With r²SCAN, we obtain for LaFeGe3 (I4mm) a La-projected mean phonon frequency of 105 cm-1, a Fe-projected mean phonon frequency of 229 cm-1 and a Ge-projected mean phonon frequency of 145 cm-1. With r²SCAN, we obtain for hexagonal Mg<sub>2</sub>RuGe (No. 194) a bulk modulus of 97 GPa. With r²SCAN, we obtain for orthorhombic HgGa<sub>2</sub>Se<sub>3</sub> (No. 51) a theoretical density of 5.91 g cm⁻³, an energy relative to competing phases of 153 meV atom⁻¹ and a cohesive energy per atom of 2.72 eV atom⁻¹. With r²SCAN, we obtain for orthorhombic Y<sub>3</sub>SeO<sub>7</sub> (No. 20) an unscreened Drude plasma frequency ħω_p of 1.42 eV, a minimum unscreened plasma energy over polarizations of 0.66 eV, a lowest volume plasmon energy E<sub>p</sub> of 1.02 eV, an onset of interband transitions of 3.04 eV, a spectral width of the transmission window above the plasmon of 2.02 eV and a solar absorptivity of the opaque material of 84 %. Calculations on a 2D sheet of monoclinic Bi<sub>2</sub>In<sub>2</sub>Sb<sub>2</sub>Te<sub>9</sub> (No. 8) (1 layer thick) with r2SCAN+D3(BJ) yield a ΔE<sub>f</sub> of -0.19 eV atom⁻¹. Calculations on mobile electrons in tetragonal SrZnPF (No. 129) with HSE06 + spin-orbit coupling yield a S (300 K, doping 1e+18 cm⁻³) of -375 μV K⁻¹, a S (300 K, doping 1e+19 cm⁻³) of -189 μV K⁻¹ and a S (300 K, doping 1e+20 cm⁻³) of -59 μV K⁻¹. Calculations on monoclinic BaCaCuO<sub>3</sub> (No. 12) with r²SCAN yield a hole effective mass along [010] of 0.28 m_e and an effective mass of holes at 7° to the bc-plane normal of 5.1 m_e. With r²SCAN, we obtain for orthorhombic Fe<sub>5</sub>Pt<sub>3</sub> (No. 65) an average volume per atom of 13.6 Å³ per atom. Calculations on Re (10-10) on a rhombohedral CuAlO<sub>2</sub> (01-12) substrate with r2SCAN+rVV10 (remark: this method failed a lab check: work of separation) yield a work of separation per unit area of 1.88 J m-2. With GW (G0W0 from r2SCAN), we obtain for tetragonal AlB<sub>4</sub>N<sub>5</sub> (No. 119) ([110] axis strained uniaxially by -1%) a calculated band gap E<sub>g</sub> of 4.69 eV. Calculations on orthorhombic CaYAu<sub>2</sub>Ga<sub>4</sub> (No. 38) with r²SCAN yield a Ga–Ga nearest-neighbor distance of 2.61 angstrom, a d<sub>NN</sub>(Au–Ga) of 2.71 angstrom, a d<sub>NN</sub>(Ca–Au) of 3.01 angstrom and a d<sub>NN</sub>(Y–Au) of 3.01 angstrom. Calculations on NaCuTiS3 (Pnma) with r2SCAN + spin-orbit coupling (remark: The undoped crystal's own electrons and holes change the coefficient by 10 μV/K or more up to 10¹⁸ per cm³ at 300 K, up to 10²⁰ at 600 K and up to 10²⁰ at 900 K, and the second set's often at heavier doping and lower temperature too. Those values hang on the gap, and on giving electrons and holes the same relaxation time. r2SCAN usually makes a gap too narrow. HSE06 gives these bands a gap of 0.96 eV) yield an undoped thermopower S at 300 K with relaxation time inversely proportional to the DOS of 269 μV K⁻¹, an undoped thermopower S at 600 K with relaxation time inversely proportional to the DOS of 134 μV K⁻¹ and an undoped thermopower S at 900 K with relaxation time inversely proportional to the DOS of 93 μV K⁻¹. Calculations on rhombohedral CuNbO<sub>3</sub> (No. 148) with r2SCAN shifted to the HSE06 gap yield a refractive index for 589 nm light polarised normal to the c axis of 3.34 and a refractive index at 589 nm for light polarized along c of 3.06. With r2SCAN+U, we obtain for triclinic LiMo<sub>4</sub>O<sub>6</sub>(PO<sub>4</sub>)<sub>4</sub> (No. 2) a formation energy relative to the convex hull of 14 meV atom⁻¹ and a theoretical density of 3.51 g cm⁻³. With r²SCAN, we obtain for FeO3 (Pm-3m) a ΔE<sub>f</sub> of -0.51 eV atom⁻¹. With SCAN0, we obtain for trigonal SrRuTeO<sub>6</sub> (No. 163) (remark: doubtful: it includes the strain energy of another functional's geometry) a ΔE vs. P312 order of -0.043 meV atom⁻¹.